DFT results

DFT-r2SCAN gives ScHS in P-6m2, no. 187 a unit cell volume (3 atoms) of 37.38 Å³.

r2SCAN+rVV10 gives La5PSe4 in I4/mmm, no. 139 a unit cell volume (Z = 2) of 559.6 Å³ and a volume per atom of 27.98 Å³.

DFT-HSE06 predicts that Be2RbBO3F2 in R32, no. 155 has a unit cell volume (hexagonal axes, 27 atoms) of 346.0 Å³.

DFT-PBE gives NbSi4C5 in I-4m2, no. 119 a unit cell volume of 225.3 Å³, a number of formula units Z of 2 and a volume per atom of 11.27 Å³.

r2SCAN+D3(BJ) gives C11H24Cl6In2Te2 in P-1, no. 2 a unit cell volume (Z = 2) of 1204 Å³.

PET-MAD-S 1.6+D3(BJ) (machine-learned potential) gives COS in R3m, no. 160 a unit cell volume (hexagonal axes) of 193.0 Å³ and a number of atoms in the cell of 9.

DFT-HSE06 gives Hg2Pd2La in Fmmm, no. 69 a unit cell volume of 451.1 Å³ and a number of formula units Z of 4.

DFT-r2SCAN predicts that rock salt NaBr in Fm-3m, no. 225 has a unit cell volume (8 atoms) of 211.0 Å³.